{"formula": "ZrMnNiAl5", "sg": "I4mm", "xc": "DFT-r2SCAN", "conventional cell volume [Å³]": 239.8, "number of atoms in the cell": 16, "volume per atom [Å³]": 14.99}
{"formula": "OsPt₂Ni", "sg": "P4/mmm, tetragonal", "xc": "PET-OMat-S (machine-learned potential)", "unit cell volume (Z = 1) [Å³]": 56.69}
{"formula": "2M-CaZrTi₂O₇", "xc": "DFT-r2SCAN", "unit cell volume (Z = 8) [Å³]": 1016}
{"formula": "SbInTe₂", "sg": "R3̄m, rhombohedral", "xc": "PET-OMAD-S (machine-learned potential)", "cell volume (hexagonal axes, 12 atoms) [Å³]": 366.5, "volume per atom [Å³]": 30.54}